Ba(N3)2 in P21/m by r²SCAN → unit-cell volume (14 atoms) 227.5 Å³